At the r2SCAN meta-GGA level, In5Mg6Pd in Cmmm, orthorhombic shows an energy above hull of 30 meV/atom, a cohesive energy of 2.41 eV/atom, a states at Fermi level of 0.34 per eV per atom, an unenhanced Sommerfeld coefficient of 9.6 mJ/(mol K²) and a density of 5.38 g/cm³.
According to r2SCAN meta-GGA, CaIn2Mg6 in P4/mmm, tetragonal has an energy above hull of 37 meV/atom, a cohesive energy of 2.07 eV/atom, a states at Fermi level of 0.43 per eV per atom, an unenhanced Sommerfeld coefficient of 9.09 mJ/(mol K²) and a density of 3.08 g/cm³.
At the r²SCAN+rVV10 level, As2K2LiV in Ibam, orthorhombic shows an energy above hull of 0.0 meV/atom, a cohesive energy of 3.10 eV/atom, a states at Fermi level of 0.43 per eV per atom, an unenhanced Sommerfeld coefficient of 6.12 mJ/(mol K²) and a density of 3.23 g/cm³.
At the r2SCAN meta-GGA level, FeIn2La6 in I4/mmm, tetragonal shows an energy above hull of 54 meV/atom, a cohesive energy of 3.97 eV/atom, a states at Fermi level of 0.74 per eV per atom, an unenhanced Sommerfeld coefficient of 15.66 mJ/(mol K²) and a density of 6.53 g/cm³.